orthorhombic Ga2 In1 Lu1 O6 (space group No. 73) by r²SCAN => unit cell volume 1866 Å³, number of atoms in the cell 160
MgAl2S4 (space group Imma) by PBEsol => unit cell volume (Z = 4) 516.3 Å³
orthorhombic Ca8 Cd1 In1 Zn6 (space group No. 65) by r²SCAN => unit cell volume (Z = 2) 812.9 Å³
monoclinic sodium orthothioborate (space group No. 15) by r²SCAN => unit cell volume (28 atoms) 569.5 Å³
tetragonal As2 Ir1 K1 Mn1 (space group No. 119) by PET-OMat-S (machine-learned potential) => unit cell volume (10 atoms) 216.4 Å³
monoclinic Ag2 F5 (space group No. 15) by r²SCAN => unit cell volume 403.2 Å³, number of atoms in the cell 28
tetragonal Ba2 Li1 Pb2 Y1 (space group No. 115) by PBE => unit cell volume (6 atoms) 217.3 Å³
Ga5NP4 (space group Imm2) by r²SCAN => unit cell volume 364.2 Å³, number of formula units Z 2, volume per atom 18.21 Å³